Computed values

HSE06 predicts that HgBeS2 [I-42d] has a calculated band gap of 2.49 eV.
PBEsol predicts that I$_{5}$K$_{3}$Na$_{2}$ [Immm] has a transverse speed of sound in a polycrystal of 1.423 km/s and an elastic Debye temperature of 139.4 K.
r²SCAN predicts that CdHg$_{3}$Te$_{4}$ [R3m] (2 GPa) has a lowest optical phonon at the zone centre (negative if imaginary) of 15.10 cm⁻¹.
r²SCAN predicts that C$_{4}$Ti$_{3}$V [R$\bar{3}$m] has a magnetic moment of 0.00 μB/atom.
r²SCAN+rVV10 gives AgBSe$_{2}$ [P$\bar{1}$] an electron mass (at 7° from a) of 0.17 m_e, an electron mass (at 16° from the normal to the ab plane) of 0.53 m_e and an electron mass (at 14° from b) of 1.8 m_e.
r²SCAN predicts that the interface between NbRh and H-terminated diamond(110) has an interface energy of 1.31 J/m².
r²SCAN gives BaGeMg [P6$_{3}$/mmc] a field gradient Vzz (Ba) of -2.73 ×10²¹ V/m², a field gradient's asymmetry (Ba) of 0.00, a quadrupole coupling size (Ba) of 15.6 MHz, a highest NQR line (Ba) of 7.80 MHz, a field gradient Vzz (Mg) of 3.58 ×10²¹ V/m² and a field gradient's asymmetry (Mg) of 0.00.
r²SCAN+rVV10 with HSE06 band edges predicts that the monolayer WSi$_{2}$N$_{4}$/VTe$_{2}$ interface (remark: this method failed a lab check: a barrier's change between two contacts, against spectra) has an electron barrier of 1.70 eV and a hole barrier of 0.998 eV.